First-principles data

* beta1-K2ThF6: r²SCAN wavenumber of the most intense infrared band 163 1/cm, highest infrared intensity among the vibrational modes 605 km/mol, total infrared absorption intensity 2118 km/mol, highest infrared-active longitudinal optical mode frequency 440 1/cm
* YIr2Ga2 (P4/nmm): r²SCAN per-atom electron population of the occupied Ga(4p) states 2.2, normalized first moment of the occupied Ga 4p projected density of states about EF -3.65 eV
* BaSr3Pd (I4mm): SCAN+rVV10 near-Fermi-level density of states (DOS, window half-width ≈ 0.2 eV) 0.664 states/eV per atom
* TiRhCuZn (F-43m): r²SCAN per-atom electron population of the occupied Zn(3d) states 10, normalized first moment of the occupied Zn 3d projected density of states about EF -7.30 eV
* λ-Ta2O5 (Pbam): r²SCANh optical permittivity ε_opt 5.00, lowest zone-center optical phonon frequency 58 1/cm, highest zone-centre vibrational frequency including the LO shift 976 1/cm; vs observed: Ta2O5 (phase not stated): electronic permittivity 4.84 (refractive index squared)
* Pt4Zn3Ga (I4/mmm): r²SCAN ρ_calc 15.22 g/cc, E_compound − E_competing phases 13 meV atom⁻¹, cohesive energy (E_coh) 4.39 eV/atom, total density of states (TDOS) at EF 0.19 per eV per atom
* CuCPS (R3m): GGA-PBEsol CBM effective mass 0.66 m_0
* KMnF6 (R-3): r²SCAN mass loss as F2 in the first decomposition step 9.1 %
* HfTi2Si2(101) surface (P4/mbm), 9.0 Å slab: r²SCAN mean distance to the closest neighbouring atom 2.540 Å, slab thickness between the outermost nuclei 8.225 Å, separation of the closest pair of atoms 2.387 Å
* Hf2S (P63/mmc), Nb substituting for Hf, 1 in 16: rMS-RPBEl (remark: doubtful: it includes the strain energy of another functional's geometry) energy of substitution 0.96 eV
* CdS (P4_2/mnm), T = 300 K: r²SCAN+rVV10 phonon frequency below which 50% of the heat is carried for a grain size of 100 nm 45 1/cm, phonon frequency below which 90% of the heat is carried for a grain size of 100 nm 124 1/cm
* Ba3TiS5 (I4/mcm), K on Ba's site, site 8h at 0.16 0.66 0: r²SCAN+rVV10 with HSE06 band edges trap level Et − Ev (0/-1) 0.34 eV, trap depth Ec − Et (0/-1) 1.86 eV
* MoO3 (Pna2_1): r²SCAN (remark: signs depend on the cell's orientation) piezoelectric matrix element e15 (stress-charge form) 0.60 C m⁻², piezoelectric matrix element e24 (stress-charge form) 0.02 C m⁻², piezoelectric matrix element e31 (stress-charge form) -2.09 C m⁻², piezoelectric matrix element e32 (stress-charge form) -2.00 C m⁻², piezoelectric matrix element e33 (stress-charge form) 2.87 C m⁻²
* N2TeS2 (C2/m): r²SCAN+rVV10 E_hull 68 meV atom⁻¹, cohesive energy (E_coh) 3.60 eV/atom, ρ_calc 3.10 g/cc, formation energy with SOC 0.058 eV/atom
* Y2Ir2Zn3 (C2/m): r²SCAN unscreened plasma energy of the conduction electrons 3.76 eV, lowest bare plasma energy over all polarisations 3.44 eV, lowest plasmon frequency 13.45 eV, −ε′/ε″ (633 nm) 0.36, αs (opaque sample) 40 %, visible transmittance T_vis at a film thickness of 10 nm 32 %
* Ag3SbSe4 (I-42m): r²SCAN + spin-orbit coupling (remark: The undoped crystal's own electrons and holes change the coefficient by 10 μV/K or more up to 10¹⁹ per cm³ at 300 K, up to 10²⁰ at 600 K and up to 10²⁰ at 900 K, and the second set's often at heavier doping and lower temperature too. Those values, of which some even have their sign reversed, hang on the gap, and on giving electrons and holes the same relaxation time. r2SCAN can close a real gap. HSE06 gives these bands a gap of 0.45 eV) undoped Seebeck coefficient at 300 K in the density-of-states scattering model -37 uV/K, undoped Seebeck coefficient at 600 K in the density-of-states scattering model -25 uV/K, undoped Seebeck coefficient at 900 K in the density-of-states scattering model -14 uV/K
* CsNa2Te2 (P2_1/m): r²SCAN+rVV10 zz component of the Cs electric-field-gradient tensor in its principal axis system 4.96 ×10²¹ V/m², asymmetry parameter of the electric field gradient at Cs 0.21, absolute value of the nuclear quadrupole coupling constant of cesium 0.411 MHz, frequency of the uppermost Cs NQR line 0.088 MHz
* monoclinic Ga2O3, O-site S complexed with Ga-site Fe: HSE (remark: Fe_Ga–S_O(+4) may not be converged; S_O(+4) may not be converged; the host may rearrange around S_O(+4)) complex binding energy ((Fe_{Ga}–S_{O})•••• from Fe_{Ga}× + S_{O}••••, energy cost of separating the pair) 0.06 eV
* body-centered cubic K: r²SCAN Re(ε) at 633 nm -3.4, Im(ε) at 633 nm 0.28
* BrCl (Cmcm): r²SCAN+rVV10 first-order pressure coefficient of the electronic gap -26.1 meV/GPa, theoretical band-gap deformation potential dE_g/d ln V 0.31 eV, theoretical dE_g^dir/d ln V 0.18 eV, B 11.9 GPa
* cubic spinel CdIn2O4: full matrix elements in PBEsol, on HSE06's bands electron mobility calculated with full electron–phonon matrix elements 380 cm2/V·s
* Ag4Ge2S4TeSe (Cm): PET-OMat-S (machine-learned potential) bulk modulus K 47 GPa
* allochalcoselite (PbCu6O2(SeO3)2Cl5): r²SCAN+U+rVV10 per-atom electron population of the occupied Se(4p) states 2.1, occupied Se 4p band center relative to the valence band maximum -5.77 eV, per-atom electron population of the occupied Cl(3p) states 5.6, occupied Cl 3p band center relative to the valence band maximum -2.36 eV, per-atom electron population of the occupied O(2p) states 4.9, occupied O 2p band center relative to the valence band maximum -3.79 eV
* PrScGe (I4/mmm): r²SCAN per-atom electron population of the occupied Ge(4p) states 3.3, normalized first moment of the occupied Ge 4p projected density of states about EF -2.01 eV